Simulation summary

formula; space group; method; result
Mg8In2Ga; C2/m; r²SCAN; "states at the Fermi level per eV per atom of its element (In 5s) 0.086; states at the Fermi level per eV per atom of its element (In 5p) 0.47; states at the Fermi level per eV per atom of its element (Ga 4s) 0.068; states at the Fermi level per eV per atom of its element (Ga 4p) 0.48"
Zr3RuGa3Ge2; P-62m; r²SCAN; "states at the Fermi level per eV per atom of its element (Zr 4d) 1.24; states at the Fermi level per eV per atom of its element (Ru 4d) 0.38; states at the Fermi level per eV per atom of its element (Ga 4s) 0.038; states at the Fermi level per eV per atom of its element (Ga 4p) 0.19; states at the Fermi level per eV per atom of its element (Ge 4s) 0.025; states at the Fermi level per eV per atom of its element (Ge 4p) 0.13"